At the r2SCAN level, the (111) facet of epsilon-dititanium nitride shows a surface energy σ of 2.5 J m-2.
At the r2SCAN level, the (100) surface of La2ZrS5 (Pnma) (ending in ZrS over 2 S) shows a surface energy σ of 0.9 J m-2.
According to r2SCAN, the (11-20) facet of AsFe3 (P63/mmc, no. 194) has a surface energy σ of 1.3 J m-2.
According to r2SCAN, the (20-1) facet of BaCs2O8PbV2 (P21, no. 4) has a surface energy σ of 0.3 J m-2.
At the PBEsol level, the (11-21) facet of strontium gallium germanate (P321, no. 150) (remark: may be polar) shows a surface energy σ of 1.1 J m-2.
According to r2SCAN, the (100) facet of Wadsley–Roth Nb9O25V (O-terminated, with Nb (out of NbO), O (out of NbO2), half a plane of O, NbO (out of NbO2), O (out of NbO) and O beneath) has a surface energy σ of 1.0 J m-2.
At the HSE12s level, the (010) facet of Nb6Ti2Zr (C2/m, no. 12) (4.6 Å film) (remark: doubtful: it includes the strain energy of another functional's geometry) shows a surface energy σ of 2.0 J m-2.
At the r2SCAN+rVV10 level, the (110) facet of Pb2Rb2S3 (I213, no. 199) (remark: may be polar) shows a surface energy σ of 0.4 J m-2.
According to r2SCAN, the (110) surface of Pt4Au (I4/m) (13.3 Å film) has a surface energy σ of 2.1 J m-2.
At the r2SCAN+rVV10 level, the (100) surface of Zr2P4O11F6 (P21/m) (remark: perhaps lowered by a distortion) shows a surface energy σ of 0.1 J m-2.
According to r2SCAN, the (0001) facet of N2Sc3 (P-3m1, no. 164) (Sc-terminated, with N beneath) has a surface energy σ of 1.6 J m-2.
At the r2SCAN level, the (10-11) facet of NSn3Zr5 (P63/mcm, no. 193) shows a surface energy σ of 1.6 J m-2.
At the r2SCAN+rVV10 level, the (110) facet of Hf3Si2 (P4/mbm, no. 127) shows a surface energy σ of 2.6 J m-2.
At the HSE06 level, the (100) facet of K3NiO2 (P42/mnm, no. 136) (9.0 Å film) (remark: doubtful: it includes the strain energy of another functional's geometry) shows a surface energy σ of 0.6 J m-2.
At the r2SCAN level, the (11-2) facet of TaW4 (C2/m, no. 12) shows a surface energy σ of 3.4 J m-2.
At the r2SCAN level, the (001) facet of Au4La3Zn4 (Immm, no. 71) (Au-terminated, with 2 Zn beneath) shows a surface energy σ of 1.0 J m-2.